DFT results

Q: What does PET-OMat-S (machine-learned potential) give for Ca4ZnSn2 in R-3m?
A: The conventional cell volume (hexagonal axes, Z = 3) is 650.9 Å³.

Task: estimate the r²SCANh result for iseite (Mn2Mo3O8).
Answer: conventional cell volume (Z = 2) 295.6 Å³

Task: estimate the DFT-r2SCAN result for InGa2AlAs4 in P-42m.
Answer: conventional cell volume 193.1 Å³ and number of atoms in the cell 8

Q: What does BLYP give for In3HfRh8 in P3m1?
A: The conventional cell volume is 212.2 Å³ and the number of atoms in the cell is 12.

Q: What does DFT-r2SCAN give for Ti2WGe2 in P4/mbm?
A: The conventional cell volume is 154.8 Å³ and the number of atoms in the cell is 10.

Q: What does r²SCAN0 give for orthorhombic barium chloride in Pnma?
A: The conventional cell volume (Z = 4) is 353.5 Å³.

Task: estimate the PW91 result for NiPtCuAl in F-43m.
Answer: conventional cell volume (16 atoms) 211.8 Å³

Q: What does DFT-r2SCAN give for Ag2ZnGeS4 in I-42m?
A: The conventional cell volume (Z = 2) is 342.6 Å³.